First-principles data

[r2SCAN] Ba2BiScO5 (Cmc21): Kurtz–Perry effective second-harmonic generation coefficient d_KP = 3.08 pm/V, maximum SHG coefficient d for parallel pump and harmonic polarizations = 4.25 pm/V, Miller δ = 0.062 pm/V